At the DFT (PBEsol) level, MAB phase Mo2AlB2 shows a modulus of rigidity of 144 GPa and a modulus of elasticity in tension of 362 GPa.